Q: What does HSE06 give for TiNbCu2 in P4/mmm?
A: The near-Fermi-level density of states (DOS, window half-width ≈ 0.2 eV) is 0.743 states/eV per atom and the average electron speed at the Fermi level is 4.803 10⁵ m/s.

Q: What does HSE06 give for a (111)-oriented A15 elemental chromium surface (film 5.5 angstroms in thickness)?
A: The near-Fermi-level density of states (DOS, window half-width ≈ 0.2 eV) is 0.519 states/eV per atom.

Task: estimate the HLE17 result for TiMo$_{2}$S$_{4}$Te$_{2}$ in P3m1.
Answer: near-Fermi-level density of states (DOS, window half-width ≈ 0.2 eV) 0.493 states/eV per atom

Task: estimate the GGA-PBEsol result for a (11$\bar{2}$0)-oriented InTeS$_{2}$ surface in R$\bar{3}$m (film 3.8 angstroms in thickness) (remark: doubtful: the k-points may have missed a band edge, or a crossing of bands).
Answer: near-Fermi-level density of states (DOS, window half-width ≈ 0.2 eV) 0.141 states/eV per atom

Task: estimate the HSE06 result for a (010) film of Au$_{3}$In$_{5}$Sn (~14 Å slab cut parallel to {110} of the cubic parent structure, with Ag occupying the outermost In sites).
Answer: near-Fermi-level density of states (DOS, window half-width ≈ 0.2 eV) 0.299 states/eV per atom

Q: What does GGA-PBEsol give for CSi$_{4}$ in Imm2 (ε$_{biax}$ = +1.5% in the (001) plane) (remark: doubtful: the k-mesh, or the interpolation on it, may be too coarse)?
A: The near-Fermi-level density of states (DOS, window half-width ≈ 0.2 eV) is 0.052 states/eV per atom.

Task: estimate the WC result for TiPt$_{4}$Al in Cmmm.
Answer: near-Fermi-level density of states (DOS, window half-width ≈ 0.2 eV) 0.437 states/eV per atom

Task: estimate the LDA result for PtAg$_{3}$Cu$_{4}$ in Pmm2.
Answer: near-Fermi-level density of states (DOS, window half-width ≈ 0.2 eV) 0.247 states/eV per atom

Task: estimate the SOGGA result for Pb$_{2}$ZnSnTe$_{4}$ in P4/mmm (under 1 GPa pressure).
Answer: near-Fermi-level density of states (DOS, window half-width ≈ 0.2 eV) 0.222 states/eV per atom

Task: estimate the HSE06+D3(BJ) result for Sn$_{3}$S$_{4}$Te$_{2}$ in P3m1 (lattice parameters set to Mo$_{3}$S$_{4}$Te$_{2}$ values).
Answer: near-Fermi-level density of states (DOS, window half-width ≈ 0.2 eV) 0.211 states/eV per atom

Q: What does LDA+U give for CrGa$_{2}$O$_{4}$ in P$\bar{3}$m1?
A: The near-Fermi-level density of states (DOS, window half-width ≈ 0.2 eV) is 0.326 states/eV per atom, the spin polarization near the Fermi level is 75.52 % and the highest spin magnetic moment among all atomic sites is 3.323 Bohr magnetons.

Task: estimate the GGA-PBEsol result for Co$_{4}$PtNi$_{4}$ in I4/mmm (-1.2% uniaxial strain parallel to [100]).
Answer: near-Fermi-level density of states (DOS, window half-width ≈ 0.2 eV) 0.947 states/eV per atom, spin polarization near the Fermi level -61.88 %, highest spin magnetic moment among all atomic sites 1.676 Bohr magnetons, total energy per atom referenced to zero strain 1.662 meV/atom and uniaxial stress (tension positive) -3.977 GPa